Task: estimate the r2SCAN, harmonic, at constant volume result for NbNiSi2 [P4/nmm].
Answer: CV(298 K) from r2SCAN harmonic phonons 86.0 J/(mol K)

Q: What does r2SCAN, harmonic, at constant volume give for N2OTi6 [P-31m, No. 162]?
A: The CV(298 K) from r2SCAN harmonic phonons is 178.2 J/(mol K).

Task: estimate the r2SCAN, harmonic, at constant volume result for NPV3 [Cmcm, No. 63] (element: V).
Answer: CV(298 K) from r2SCAN harmonic phonons 100.5 J/(mol K)

Task: estimate the r2SCAN, harmonic, at constant volume result for B2Re2Ta3 [Cmmm, No. 65].
Answer: CV(298 K) from r2SCAN harmonic phonons 144.2 J/(mol K)

Q: What does r2SCAN+rVV10, harmonic, at constant volume give for BaLi2S2 [I4/mmm, No. 139]?
A: The CV(298 K) from r2SCAN harmonic phonons is 108.5 J/(mol K).

Task: estimate the r2SCAN+rVV10, harmonic, at constant volume result for Cd3HgS4 [P-43m, No. 215].
Answer: CV(298 K) from r2SCAN harmonic phonons 185.6 J/(mol K)

Q: What does r2SCAN, harmonic, at constant volume give for CaO11Ti5 [Pnma, No. 62]?
A: The CV(298 K) from r2SCAN harmonic phonons is 316 J/(mol K).

Q: What does r2SCAN+rVV10, harmonic, at constant volume give for As4Ga4HgSe [R3m, No. 160]?
A: The CV(298 K) from r2SCAN harmonic phonons is 234 J/(mol K).

Task: estimate the r2SCAN, harmonic, at constant volume result for AlSbTeZn [R3m, No. 160] (element: Zn).
Answer: CV(298 K) from r2SCAN harmonic phonons 93.6 J/(mol K)

Q: What does r2SCAN, harmonic, at constant volume give for Al3MgN3O [Pmn21, No. 31]?
A: The CV(298 K) from r2SCAN harmonic phonons is 126.4 J/(mol K).

Q: What does r2SCAN, harmonic, at constant volume give for AlB3C3 [R-3c]?
A: The CV(298 K) from r2SCAN harmonic phonons is 82.6 J/(mol K).

Task: estimate the r2SCAN, harmonic, at constant volume result for ZnTi4N3 [P63/mmc].
Answer: CV(298 K) from r2SCAN harmonic phonons 152.8 J/(mol K)